Calculated properties

[r2SCAN+rVV10] SrCoSi (space group No. 129): D(EF) = 0.47 per eV per atom
[r2SCAN+rVV10] La6ZnSb2 (space group No. 189): D(EF) = 0.59 per eV per atom
[DFT (r2SCAN)] LiNiUS3 (space group P21/m): D(EF) = 0.27 per eV per atom
[DFT (r2SCAN)] V6PtIn (space group No. 200): D(EF) = 0.97 per eV per atom
[DFT (r2SCAN)] La4Rh3 (space group No. 220): D(EF) = 0.73 per eV per atom
[DFT (r2SCAN)] Pr3Ir4Ge13 (space group No. 223): D(EF) = 0.38 per eV per atom
[DFT (r2SCAN)] TaNb12Bi3 (space group No. 47): D(EF) = 0.55 per eV per atom
[DFT (r2SCAN)] HfRh4Zn3 (space group No. 166): D(EF) = 0.40 per eV per atom
[DFT (r2SCAN)] K2MgRh2O6 (space group No. 148): D(EF) = 0.41 per eV per atom
[DFT (r2SCAN)] TaNi6Al (space group No. 123): D(EF) = 0.13 per eV per atom
[DFT (r2SCAN)] YbGaGe (space group No. 194): D(EF) = 0.43 per eV per atom
[DFT (r2SCAN)] Nb2Pd3 (space group I4/mmm): D(EF) = 0.62 per eV per atom